Ti3Al (10-10) [P63/mmc] grown on As2SO6 (001) [P21212] by r²SCAN+rVV10 (remark: this method failed a lab check: work of separation) -> ideal work of separation 3.07 J m⁻²
Nb2CSe2 (P-3m1, No. 164) by r²SCAN+rVV10 -> shear modulus G 50.1 GPa, E-modulus 122 GPa, ν 0.22, mass per unit volume 6.80 g/cm3, B 57.3 GPa
cesium nickel plutonium oxide Cs2NiPuO6 (C2/m, No. 12) by r²SCAN+U -> effective density of states in the valence band at 300 K 3.7e+20 cm^-3, valence-band separation Ev1 − Ev2 within the VBM spin channel 0.10 eV, magnitude of the VBM offset between spin channels 0.10 eV
VNi15Al4 (P4/mmm) by r²SCAN -> bulk modulus B 210 GPa
Cmcm CaAg(010) on P63mc CdS(10-10) by r²SCAN+rVV10 -> minimum interfacial distance 2.68 Å, interface dipole (ID) -1.55 eV
rubidium strontium plutonium chloride RbSrPuCl6 (P-31c, No. 163) by r²SCAN+U -> size of the spin moment per plutonium atom with spin-orbit interaction included 4.56 μ_B, total spin moment M_spin with spin–orbit coupling (SOC) 4.86 μB per formula unit
SrCa2Zn2 intermetallic (Cmmm, No. 65) by r²SCAN -> Re εr at 633 nm wavelength -10, imaginary part of the relative permittivity at 633 nm 6.1
HfSiO4/crystalline RuW interface by r²SCAN (remark: a learned potential made the glass; this method failed its lab check) -> eWF 4.526 eV
Tb(SO4)F·H2O (P21/c, No. 14) by r²SCAN -> n-type DOS effective mass 2.3 m_0, electron effective density of states (Nc) at 300 K 8.5e+19 cm^-3, energy separation to the next conduction band 0.12 eV, hole effective mass mh* 8.5 m_0, density of states effective mass of holes 8.6 m_0, effective density of states in the valence band at 300 K 6.3e+20 cm^-3
Sc3CSeF (P21/m, No. 11) by r²SCAN -> g(EF) 0.48 per eV per atom
Cu2Au13 intermetallic (P-1, No. 2) by r²SCAN -> formation energy per atom -0.01 eV per atom
CeGa4 intermetallic (Imma, No. 74) by r²SCAN -> average energy of a set of vacancies 0.96 eV
Sr2GeO4 (Pna21, No. 33), O-site C (C_O), at (0.14, 0.33, 0.61) on Wyckoff site 4a, growth optimized to form this defect by r²SCAN with HSE06 band edges -> ΔEf(q = +4) with the Fermi energy at the VBM -6.24 eV, ΔEf(q = +3) with the Fermi energy at the VBM -3.94 eV, ΔEf(q = +1) with the Fermi energy at the VBM 0.93 eV, ΔEf(q = -1) with the Fermi energy at the VBM 7.81 eV, ΔEf(q = -2) with the Fermi energy at the VBM 11.84 eV
calcium nickel oxide Ca6Ni5O15 (P21, No. 4), calculated at 300 K by r²SCAN+U -> κL,a 3.7 W/m-K, lattice thermal conductivity κl in the b direction 2.6 W/m-K, c-axis phonon thermal conductivity kph 4.2 W/m-K
Sr6IrPd intermetallic (C2/m, No. 12) by r²SCAN+rVV10 -> reflectance at 450 nm 39 %, reflectance at 550 nm 55 %, reflectance at 633 nm 55 %, reflectance at 650 nm 55 %
lithium palladium chromium oxide Li4PdCrO6 (C2, No. 5) by r²SCAN+rVV10 (remark: the magnetic order is undecided) -> largest atomic magnetic moment 1.67 μ_B, μ_0M_s 0.23 T, energy gain of the FM state over the most stable alternative spin configuration 0.0 meV per magnetic atom